Formula & Symmetry & Theory & Remark & Magnetic moment per formula unit [μB] \\
\hline
Sn$_{5}$Sb$_{2}$Te$_{8}$ & P-3m1, No. 164 & r2SCAN+rVV10 & - & 0.00 \\
Ti2VMo2 & R-3m & r²SCAN & - & 0.62 \\
Ce3Cr2N6 & I4/mmm & r²SCAN & - & 0.00 \\
Al$_{2}$Rh$_{3}$Ni$_{3}$ & Pmmm, No. 47 & PBEsol & another spin order may be lower & 0.88 \\
ScOF & P2$_{1}$/m, No. 11 & r²SCAN & - & 0.00 \\
Sr2NI & P-3m1 & r2SCAN+rVV10 & - & 0.00 \\
Ge23WN32 & R-3m & r²SCAN & - & 0.00 \\
Ba4P2O & Cmce & r²SCAN & - & 0.00 \\
MoPtO$_{4}$ & C2/c, No. 15 & r²SCAN & - & 0.00 \\
Ag$_{3}$BO$_{3}$ & R-3c, No. 167 & r2SCAN+rVV10 & - & 0.00 \\
Ti$_{3}$Te$_{2}$ & I4/mmm, No. 139 & r2SCAN+D4 & - & 0.00 \\
MnVAs$_{2}$ & Pnnm, No. 58 & r²SCAN & - & 5.51 \\